Simulation summary

Compound, Symmetry, System, measured, Theory, Remark, Result
BaVOF5, Pbcm, -, -, r²SCAN shifted to the HSE06 gap, -, onset of direct absorption at 1 per μm 5.10 eV; computed onset above band gap 0.09 eV; onset of direct absorption at 10 per μm 6.36 eV; direct absorption at 589 nm 0.00 per μm; efficiency of an ideal solar cell 0.5 μm thick by direct absorption 0.0 %
zinc metasilicate ilmenite, -, "Se_Zn, 1 of 8 replaced", -, B1WC, -, computed widest gap near the Fermi level 3.371 eV; computed gap between filled and empty levels 3.371 eV
F, P63/m, at 2 GPa, F2 (solid) at ambient pressure: density = 1.9 g/cm³, HSE06+D3, "doubtful: the pseudopotential, basis or grid may have caused an error", lattice constant a 8.209 Å; lattice constant c 2.917 Å; density 2.224 g/cm³; change in volume -19.15 %
Sr2BN2Cl, Pnma, -, -, HSE06, -, computed band gap 3.89 eV
MgB4, Pnma, -, formation enthalpy = -105.1 kJ/mol (298 K), r²SCAN+rVV10, -, energy of formation -0.17 eV/atom
CoOs3Si6, P-4c2, (100) face, -, r2SCAN, -, surface energy 1.84 J/m2
MoSn3S4Se4, P3m1, -, -, rev-vdW-DF2, -, density of states within about 0.4 eV of the Fermi level 0.378 states/eV per atom
Bi3In5S12, C2/m, "In_Bi, 4i, frac. coords. 0.45 0 0.29, growth conditions minimizing the defect's E_form", -, r²SCAN with HSE06 band edges, further charges may be stable, formation energy with Fermi level at valence band top (charge 0) 0.60 eV; formation energy with Fermi level at valence band top (charge -1) 2.36 eV; formation energy with Fermi level at valence band top (charge -2) 4.01 eV
HfZrSn, P-62m, -, -, PET-OMat-S (machine-learned potential), -, bulk modulus 111 GPa
NiCuAl, Cmcm, -, -, r2SCAN, -, interband ε2 (0.5 eV) 34; interband ε2 (0.75 eV) 42; interband ε2 (1 eV) 33; interband ε2 (1.25 eV) 23; interband ε2 (1.5 eV) 16; interband ε2 (2 eV) 9.2
TlFeF3, Cmmm, -, -, r²SCAN+U shifted to the HSE06 gap, -, refractive index at long wavelengths 1.82; electronic permittivity 3.32; refractive index at 589 nm 1.86; birefringence at long wavelengths 0.014; birefringence at 589 nm 0.015; Abbe number 32
Co2NiInN, P4/mmm, -, -, r2SCAN, -, density 9.03 g/cm³